Calculated properties

Compound, Symmetry, System, Functional, Remark, Result
strontium zinc bismuth phosphide Sr2ZnBiP, "P2_1/m, #11", O substitutional on P (OP), r²SCAN+rVV10 with HSE06 band edges, -, zero phonon line (electron capture at charge +1) 0.42 eV; relaxation energy (electron capture at charge +1) 0.26 eV; mean phonon energy (electron capture at charge +1) 9 meV; lower bound on the Huang Rhys factor (electron capture at charge +1) 30.0; classical barrier to nonradiative capture (electron capture at charge +1) 0.03 eV
Y2(CO3)3, I213, Ca on Y's site, r²SCAN with HSE06 band edges, further charges may be stable, zero phonon line (electron capture at charge 0) 5.55 eV; relaxation energy (electron capture at charge 0) 1.92 eV; mean phonon energy (electron capture at charge 0) 72 meV; classical barrier to nonradiative capture (electron capture at charge 0) 1.71 eV; emission peak if radiative (electron capture at charge 0) 3.63 eV; emission width at 300 K (electron capture at charge 0) 0.93 eV
Ba2P2S6 (barium hexathiohypodiphosphate), "P2_1/c, #14", "Br substitutional on S (BrS), site 4e at 0.31 0.53 0.25", r²SCAN+rVV10 with HSE06 band edges, -, zero phonon line (electron capture at charge +1) 2.17 eV; relaxation energy (electron capture at charge +1) 1.12 eV; mean phonon energy (electron capture at charge +1) 26 meV; lower bound on the Huang Rhys factor (electron capture at charge +1) 42.3; classical barrier to nonradiative capture (electron capture at charge +1) 0.25 eV; emission peak if radiative (electron capture at charge +1) 1.05 eV
BaS3 (barium trisulfide), "P-42_1m, #113", "As substitutional on S (AsS), site 2c at 0 0.5 0.21", r²SCAN+rVV10 with HSE06 band edges, -, zero phonon line (hole capture at charge -1) 1.28 eV; relaxation energy (hole capture at charge -1) 0.38 eV; mean phonon energy (hole capture at charge -1) 29 meV; lower bound on the Huang Rhys factor (hole capture at charge -1) 13.1; classical barrier to nonradiative capture (hole capture at charge -1) 0.53 eV; emission peak if radiative (hole capture at charge -1) 0.90 eV